Simulation summary

Formula; Functional; Electron barrier [eV]
Rh(111) on ZnO(10−10) (wurtzite structure); r2SCAN+rVV10 with HSE06 band edges; 0.461